Computed values

Task: estimate the DFT-HSE06 result for Ac2ScCrO6 (space group P21/c).
Answer: computed bandgap energy 4.80 eV

Q: What does DFT-HSE06 give for TlCoNpS$_3$ (space group Cmcm) (remark: HSE06's gap comes out well under the semilocal one, so its electrons may have settled in another state)?
A: The computed bandgap energy is 0.00 eV.

Task: estimate the DFT-HSE06 result for Na$_2$Co$_3$O$_6$ (space group C2/m).
Answer: computed bandgap energy 2.79 eV

Task: estimate the DFT-r2SCAN result for YAgS$_2$ (space group I4$_1$md).
Answer: computed bandgap energy 1.30 eV

Q: What does DFT-HSE06 give for CaHN (space group I4mm)?
A: The computed bandgap energy is 3.48 eV.

Task: estimate the DFT-HSE06 result for Tl$_5$At$_2$F$_3$ (space group C2/m).
Answer: computed bandgap energy 2.20 eV

Q: What does DFT-HSE06 give for Li4PbSnO6 (space group C2)?
A: The computed bandgap energy is 3.67 eV.

Task: estimate the DD-r2SCANH with spin-orbit coupling result for Mg$_3$Te$_2$Se (space group Cc).
Answer: computed bandgap energy 3.81 eV

Q: What does DFT-HSE06 give for Na$_2$SrPbCl$_6$ (space group R3) (+3.38% shear strain between [11-20] and [1-100])?
A: The computed bandgap energy is 5.37 eV.

Task: estimate the DFT-HSE06 result for Mg$_2$Sc$_2$Pd$_5$Pt$_7$ (space group I$\bar{4}$2m).
Answer: computed bandgap energy 0.00 eV

Task: estimate the DFT-r2SCAN result for Ca$_4$N$_2$HI (space group R$\bar{3}$m).
Answer: computed bandgap energy 2.54 eV

Task: estimate the DFT (LDA) result for Fe$_2$Pd$_4$CuAg (space group P4/mmm) (1 + 1 superlattice).
Answer: computed bandgap energy 0.00 eV